Simulation summary

intermetallic La<sub>2</sub>AuSn in P2<sub>1</sub>/m, No. 11
functional: r2SCAN meta-GGA
electron occupation of the 5d subshell per lanthanum atom: 2.1
occupied La 5d band center relative to the Fermi level: -2.00 eV
electron occupation of the 4f subshell per lanthanum atom: 0.1
occupied La 4f band center relative to the Fermi level: -1.63 eV
electron occupation of the 5d subshell per gold atom: 9.5
occupied Au 5d band center relative to the Fermi level: -4.91 eV

Rh5Pt7 in P-1
functional: r2SCAN meta-GGA
electron occupation of the 4d subshell per rhodium atom: 8.2
occupied Rh 4d band center relative to the Fermi level: -2.80 eV
electron occupation of the 5d subshell per platinum atom: 8.9
occupied Pt 5d band center relative to the Fermi level: -3.65 eV